Calculated properties

Calculations on Rh₆Ru₂Cr (C2/m) (+2.4% biaxial strain in the (001) plane) with PBEsol+DMFT yield an electronic specific heat coefficient of 31.410 mJ/(mol K²). With r2SCAN meta-GGA, we obtain for alpha-BeSO₄ a phonon contribution to the entropy (T = 50 K) of 4.8 J/(mol K), a phonon contribution to the entropy (T = 100 K) of 17.4 J/(mol K), a phonon contribution to the entropy (T = 200 K) of 47.4 J/(mol K), a phonon contribution to the entropy (T = 298 K) of 75.6 J/(mol K), a phonon contribution to the entropy (T = 600 K) of 148.2 J/(mol K) and a phonon contribution to the entropy (T = 1000 K) of 215.4 J/(mol K). Measurements on BeSO4 (I-4) find a standard entropy of 77.9 J/(mol K) (298.15 K). With r2SCAN meta-GGA, we obtain for Ag₂BaSi₂ (I4/mmm) an energy above hull (E_hull) of 42 meV atom⁻¹, a cohesive energy per atom of 3.69 eV per atom, a DOS at EF of 0.35 per eV per atom, a γ_band of 4.15 mJ/(mol K²) and a volumetric mass density of 6.24 g/cm3. With r2SCAN meta-GGA, we obtain for IrGe (Pnma) an isochoric heat capacity CV at T = 50 K of 16.2 J/(mol K), an isochoric heat capacity CV at T = 100 K of 33.2 J/(mol K), an isochoric heat capacity CV at T = 200 K of 44.4 J/(mol K), an isochoric heat capacity CV at T = 298 K of 47.2 J/(mol K), an isochoric heat capacity CV at T = 600 K of 49.2 J/(mol K) and an isochoric heat capacity CV at T = 1000 K of 49.6 J/(mol K).